Simulation summary

We ran r²SCAN+rVV10 on BaAuTe2 (space group I-42d) and found that its solar-weighted absorptance of an optically thick sample is 68 %, its visible light transmittance of a 10 nm film is 52 %, its width of the energy range where the principal components of Re ε differ in sign is 0.00 eV and its average imaginary part of the interband relative permittivity (800–2500 nm) is 5.3.
We ran DFT (r2SCAN) on orthorhombic Y2Co (space group #62) and found that its net magnetization is 0.00 μ_B/atom.
We ran r²SCAN+rVV10 on monolayer MoSSe (S side down) on Ga(010) and found that its work of adhesion W_adh for rigid separation is 0.478 J/m^2, its out-of-plane spacing between the 2D layer and the electrode is 2.674 Å, its contact work function is 4.820 eV and its sheet-induced vacuum level shift is -0.686 eV.
We ran r²SCAN+rVV10 on triclinic C12H11ClN4O (space group #2) and found that its splitting of the top two valence bands is 0.01 eV.
When tetragonal Ta2Au2Ge (space group #139) is calculated with DFT (r2SCAN), the ρ is 14.84 g/cm^3, the energy relative to competing phases is 237 meV/atom, the E_coh is 5.33 eV atom⁻¹ and the density of states at the Fermi level is 0.36 per eV per atom.
When tetragonal YZrPb (space group #129) is calculated with PET-MAD-S 1.6 (machine-learned potential), the average volume per atom is 27.1 A^3/atom.
When tetragonal Sr2Pt4AgAs3 (space group #115) is calculated with DFT (r2SCAN), the E_f is -0.75 eV atom⁻¹.
We ran r²SCAN+rVV10 on monoclinic K2PuTiTe4 (space group #10) and found that its me* is 4.90 mₑ.